Simulation summary

formula; space group; case; method; remark; result
monoclinic Cs2TaI4Br2; C2/m, No. 12; -; r2SCAN+rVV10; -; "electron density of states mass 2.4 m_e; effective density of conduction states at 300 K 9.4e+19 per cm³; distance to the next conduction band of its spin 0.06 eV; hole mass 8.8 m_e; hole density of states mass 6.0 m_e; effective density of valence states at 300 K 3.7e+20 per cm³"
triclinic C11H15CuCl2N2O2; P1, No. 1; external pressure of 4 GPa; mTASK; doubtful; hole mass (harmonic mean over directions) 3.494 m_e
tetragonal CuAgSb (copper silver antimonide); I4/mmm, No. 139; -; r2SCAN meta-GGA; -; "interband ε2 (3 eV) 13; interband ε2 (5 eV) 6.0"
Fm-3m InTe(110) on Cc Cu2SiSe3(010); -; -; r2SCAN+rVV10; this method failed a lab check: work of separation; work of separation 0.515 J/m²
zinc-blende cadmium(II) telluride; -; Na_i diffusion, 1+ charge state; r2SCAN meta-GGA; this method missed its lab check; migration barrier (in all three dimensions) 0.59 eV
Ti4PdBi2; I4/mcm; -; r2SCAN meta-GGA; -; "quadrupole coupling size (Pd) 20.9 MHz; highest NQR line (Pd) 6.10 MHz; field gradient Vzz (Bi) -15.0 ×10²¹ V/m²; field gradient's asymmetry (Bi) 0.46; quadrupole coupling size (Bi) 153 MHz; highest NQR line (Bi) 25.1 MHz"
Ba2MgSbAs; Cmc21; -; r2SCAN meta-GGA; -; "powder d 10.8 pm/V; largest d with pump and harmonic polarised alike 18.2 pm/V; Miller ratio 0.026 pm/V"
Y8PdGe3Te4; R-3m; -; r2SCAN+rVV10; -; "field gradient Vzz (Pd) -1.73 ×10²¹ V/m²; field gradient's asymmetry (Pd) 0.00; quadrupole coupling size (Pd) 27.7 MHz; highest NQR line (Pd) 8.30 MHz; field gradient Vzz (Ge) -1.58 ×10²¹ V/m²; field gradient's asymmetry (Ge) 0.96"